## RbFeAl₂F₉ (Cmmm, #65)
PBE results
cell volume V (Z = 2): 351.0 Å³

## C₁₂H₂₂Au₂Cl₆F₄P₂ (C2/m, #12)
r²SCAN+rVV10 results
cell volume V: 1160 Å³
number of atoms in the cell: 96

## BeZnSe₂ (Pmn2₁, #31)
r²SCAN results
cell volume V: 158.5 Å³
number of formula units Z: 2
volume per atom: 19.82 Å³

## WMo2 (P-3m1)
r²SCAN results
cell volume V: 47.19 Å³
number of atoms in the cell: 3

## lacunar spinel Mo₄GaS₈ (F-43m, #216)
PBEsol results
cell volume V (52 atoms): 902.9 Å³
volume per atom: 17.36 Å³

## Co₃Zn (P-6m2, #187)
HSE06 results
cell volume V (4 atoms): 48.85 Å³
volume per atom: 12.21 Å³

## wurtz-stannite Cu₂ZnSiS₄
PBE+D3 results
cell volume V: 282.6 Å³
number of formula units Z: 2
volume per atom: 17.66 Å³

## Al2In2BiAsSb2 (Fmm2)
HSE06 results
cell volume V (Z = 4): 989.8 Å³